{"compound": "NiMnV2O7", "space_group": "C2", "method": "r²SCAN+U", "magnetic moment [μB per formula unit]": 0.00}
{"compound": "La9YSn2", "space_group": "P4/mmm", "method": "r2SCAN", "magnetic moment [μB per formula unit]": 0.00}
{"compound": "tetragonal Fe9Pt2Pd", "space_group": "P4/mmm, #123", "method": "LDA", "remark": "another spin order may be lower", "net magnetisation [μB per formula unit]": 23.17}
{"compound": "cubic Ru7Pt", "space_group": "Im-3m, #229", "method": "PBE", "remark": "another spin order may be lower", "magnetic moment per formula unit [μB]": 4.72}
{"compound": "SbSe2", "space_group": "C2/m", "method": "r²SCAN+rVV10", "magnetic moment [μB per formula unit]": 0.00}
{"compound": "defect chalcopyrite ZnGa2S4", "space_group": "I-4, #82", "method": "r2SCAN", "magnetic moment per formula unit [μB]": 0.00}
{"compound": "tetragonal RaCdBr4", "space_group": "I41/a, #88", "method": "r²SCAN+rVV10", "net moment per formula unit [μB]": 0.00}
{"compound": "monoclinic Na2Pd2USe4", "space_group": "C2/m, #12", "method": "r2SCAN", "net magnetic moment [μB/formula unit]": 0.00}
{"compound": "hexagonal CrRuP", "space_group": "P-62m, #189", "method": "r2SCAN", "remark": "the magnetic order is undecided", "total magnetic moment per formula unit [μB]": 1.04}
{"compound": "hexagonal Zr3GaC2", "space_group": "P63/mmc, #194", "method": "r2SCAN", "net magnetic moment [μB per formula unit]": 0.00}
{"compound": "YMn2Al2C", "space_group": "P4/mmm", "method": "PBEsol+SOC", "remark": "other calculations of this phase find no net moment", "net moment [μB/formula unit]": 1.80}
{"compound": "fluorite-type ScH2", "method": "r2SCAN", "magnetic moment [μB/formula unit]": 0.00}